Calculations on La6In2C (lanthanum indium carbide) in Fm-3m with r2SCAN yield a fractional change in magnetic moment per fractional change in volume of 0.74 and a bulk modulus (K) of 40.4 GPa.
Calculations on Gd4Ru6O19 (gadolinium ruthenium oxide) in I23 with r2SCAN yield a fractional change in magnetic moment per fractional change in volume of 0.04 and a bulk modulus (K) of 133 GPa.
Calculations on RbNi2F6 (rubidium nickel fluoride) in Fd-3m with r2SCAN+U yield a fractional change in magnetic moment per fractional change in volume of 0.25 and a bulk modulus (K) of 64.4 GPa.
With r2SCAN, we obtain for Ti8S3 (titanium sulfide) in C2/m a fractional change in magnetic moment per fractional change in volume of 4.87 and a bulk modulus (K) of 145 GPa.
Calculations on intermetallic YFe6Ga6 in Immm with r2SCAN yield a fractional change in magnetic moment per fractional change in volume of 1.19 and a bulk modulus (K) of 121 GPa.
With r2SCAN, we obtain for Tb2Co3Ge5 (terbium cobalt germanide) in Ibam (remark: 4f moments left out) a fractional change in magnetic moment per fractional change in volume of 2.23 and a bulk modulus (K) of 125 GPa.
With r2SCAN+U, we obtain for SrLa3Fe4O12 (strontium lanthanum iron oxide) in Pm a fractional change in magnetic moment per fractional change in volume of 0.15 and a bulk modulus (K) of 170 GPa.
With r2SCAN, we obtain for Nb2Fe5GeB2 in P4/mbm a fractional change in magnetic moment per fractional change in volume of 4.87 and a bulk modulus (K) of 195 GPa.
Calculations on intermetallic Sc4CoPd3 in P4/mmm with r2SCAN yield a fractional change in magnetic moment per fractional change in volume of 1.35 and a bulk modulus (K) of 115 GPa.
With r2SCAN, we obtain for RhPtGa in Pnma a fractional change in magnetic moment per fractional change in volume of 2.60 and a bulk modulus (K) of 218 GPa.
With r2SCAN, we obtain for intermetallic Y2CoGa in P2_1/m a fractional change in magnetic moment per fractional change in volume of 2.29 and a bulk modulus (K) of 63.9 GPa.
With r2SCAN, we obtain for Ti3Ge2 (titanium germanide) in P4/mbm a fractional change in magnetic moment per fractional change in volume of 12.2 and a bulk modulus (K) of 135 GPa.
With r2SCAN, we obtain for Sc3MnRu2 in P4/mmm a fractional change in magnetic moment per fractional change in volume of 0.65 and a bulk modulus (K) of 108 GPa.
With r2SCAN, we obtain for intermetallic MgHfIrIn in P4mm a fractional change in magnetic moment per fractional change in volume of 14.9 and a bulk modulus (K) of 84.2 GPa.
With r2SCAN, we obtain for LaCo2Ge2 (lanthanum cobalt germanide) in I4/mmm a fractional change in magnetic moment per fractional change in volume of 2.12 and a bulk modulus (K) of 104 GPa.
With r2SCAN, we obtain for Cr4GeSiC2 in P-6m2 a fractional change in magnetic moment per fractional change in volume of 2.64 and a bulk modulus (K) of 137 GPa.
Calculations on Sr2TmReO6 (strontium thulium rhenium oxide) in Fm-3m with r2SCAN (remark: 4f moments left out) yield a fractional change in magnetic moment per fractional change in volume of 0.08 and a bulk modulus (K) of 166 GPa.
With r2SCAN, we obtain for Ag3Mn3VS8 (silver manganese vanadium sulfide) in R-3m a fractional change in magnetic moment per fractional change in volume of 0.34 and a bulk modulus (K) of 72.1 GPa.
Calculations on MnV2Te6 in C2/m with r2SCAN+rVV10 yield a fractional change in magnetic moment per fractional change in volume of 0.57 and a bulk modulus (K) of 33.3 GPa.
Calculations on intermetallic V2Co9Al in P4/mmm with r2SCAN yield a fractional change in magnetic moment per fractional change in volume of 1.73 and a bulk modulus (K) of 194 GPa.
Calculations on HfFeB4 in Cmmm with r2SCAN yield a fractional change in magnetic moment per fractional change in volume of 10.9 and a bulk modulus (K) of 226 GPa.
Calculations on GaNb4Se8 in F-43m with r2SCAN yield a fractional change in magnetic moment per fractional change in volume of 9.29 and a bulk modulus (K) of 73.1 GPa.
With r2SCAN, we obtain for intermetallic Ta2Fe3Al in P6_3/mmc a fractional change in magnetic moment per fractional change in volume of 1.76 and a bulk modulus (K) of 188 GPa.
Calculations on intermetallic Ti4Nb3 in P2_1/m with r2SCAN yield a fractional change in magnetic moment per fractional change in volume of 3.79 and a bulk modulus (K) of 125 GPa.
With r2SCAN, we obtain for HfFeCoB2 (hafnium iron cobalt boride) in I-4m2 a fractional change in magnetic moment per fractional change in volume of 2.77 and a bulk modulus (K) of 218 GPa.
Calculations on intermetallic Ni4Rh4Ga in I4/mmm with r2SCAN yield a fractional change in magnetic moment per fractional change in volume of 6.22 and a bulk modulus (K) of 208 GPa.
Calculations on La2Co7 in P63/mmc with r2SCAN yield a fractional change in magnetic moment per fractional change in volume of 0.84 and a bulk modulus (K) of 108 GPa.
Calculations on intermetallic Ti5MoNi4 in P4/mmm with r2SCAN yield a fractional change in magnetic moment per fractional change in volume of 2.48 and a bulk modulus (K) of 167 GPa.
Calculations on Cu3Ni4NbO12 (copper nickel niobium oxide) in Cm with r2SCAN+U yield a fractional change in magnetic moment per fractional change in volume of 0.51 and a bulk modulus (K) of 189 GPa.
Calculations on intermetallic Ba2GaAl3 in Pmm2 with r2SCAN yield a fractional change in magnetic moment per fractional change in volume of -1.95 and a bulk modulus (K) of 37.8 GPa.
With r2SCAN, we obtain for intermetallic Mn2Pt4Zn3 in C2/m a fractional change in magnetic moment per fractional change in volume of 0.41 and a bulk modulus (K) of 171 GPa.
Calculations on intermetallic HfTiZn6 in P4/mmm with r2SCAN yield a fractional change in magnetic moment per fractional change in volume of 2.93 and a bulk modulus (K) of 111 GPa.